Simulation summary

Within DFT (r2SCAN), a (001) slab of ZrPt2Cu (space group Pmmn, orthorhombic) is found to have an Ead (intact H2O, r2SCAN) of -0.63 eV.